Computed values

When MgNiP₂O₇ in P2₁/c is calculated with HSE, the calculated Eg^dir is 5.76 eV.

We ran HSE on SrPdAs in P63/mmc and found that its softest optical mode frequency at q = 0 (negative if unstable) is 60.96 cm⁻¹.

When Ti5VC3 in C2/m is calculated with r²SCAN, the spectral reflectance R(λ) at 450 nm is 46 %, the spectral reflectance R(λ) at 550 nm is 46 %, the spectral reflectance R(λ) at 633 nm is 46 % and the spectral reflectance R(λ) at 650 nm is 46 %.

When TiRh₂NiB in P4/mmm is calculated with MACE-MPA-0 (machine-learned potential), the bulk modulus B0 is 214 GPa.

We ran GGA-PBEsol on CsKCl in R3m and found that its electron-phonon resistivity at room temperature along the direction of highest conductivity is 14.51 μΩ·cm, its electrical resistivity anisotropy ratio (max/min) is 35.00, its ρph(77 K) from Ziman's resistivity formula is 4.74 μΩ·cm, its relative temperature coefficient of the electron-phonon resistivity, d(ln ρ)/dT, at room temperature is 0.341 % per K, its Drude relaxation time at room temperature is 48.3 fs and its PBEsol plasma energy is 2.17 eV.

When FeNi₃(110) on PbSe(110) is calculated with r2SCAN+rVV10 (remark: this method failed a lab check: work of separation), the work of separation W_sep is 2.07 J/m2.

We ran r2SCAN+rVV10 on an electron trapped by its own lattice distortion in PbIBr (lead bromoiodide) in Pnma and found that its trapping energy is 0.10 eV, its level position below the CBM is 1.31 eV and its lattice deformation energy is 1.21 eV.

We ran r2SCAN+rVV10 on Fm-3m NaF(100) on P41212 SiO2(001) and found that its minimum distance across the interface d_min is 1.62 Å.

When a vacant nitrogen site in Li₄Ca₂MgSi₂N₆ in C2/m (8j, frac. coords. 0.18 0.14 0.25) is calculated with HSE (remark: further charges may be stable), the E(0/-1) - E_VBM is 3.86 eV, the E_CBM - E(0/-1) is 0.73 eV, the E(-1/-3) - E_VBM is 4.06 eV and the E_CBM - E(-1/-3) is 0.52 eV.

We ran r2SCAN+D3(BJ) on Hf₂PtS₄Se₂ in P3m1 and found that its hole effective mass mh* harmonically averaged over directions is 1.566 m0.

We ran r²SCAN on ZrAl₂Ge in I4/mmm and found that its bulk modulus B0 is 114 GPa.

When YRh₆P₄ in P6̄ is calculated with r²SCAN, the atomic volume is 14.3 Å^3/atom.

We ran r2SCAN+rVV10 on Mo₃Ga(100) on BaHCl(001) (remark: this method failed a lab check: work of separation) and found that its work of separation W_sep is 0.64 J/m2.

We ran MACE-MPA-0 (machine-learned potential) on the CoNi₅ (001) surface in P2/m (6.0 Å thick film) and found that its surface energy per unit area is 2.07 J/m2.

When InGaAs2 in I-42d is calculated with r2SCAN+rVV10, the indium electric field gradient (Vzz) is 1.71 ×10²¹ V/m², the quadrupole asymmetry parameter for indium is 0.00, the In quadrupolar coupling constant CQ (absolute value) is 31.8 MHz, the highest nuclear quadrupole resonance frequency of indium is 5.31 MHz, the gallium electric field gradient (Vzz) is -0.56 ×10²¹ V/m² and the quadrupole asymmetry parameter for gallium is 0.00.

When Na₂ZnSn₃ in Cm is calculated with r²SCAN, the spectral reflectance R(λ) at 450 nm is 61 %, the spectral reflectance R(λ) at 550 nm is 54 %, the spectral reflectance R(λ) at 633 nm is 52 % and the spectral reflectance R(λ) at 650 nm is 52 %.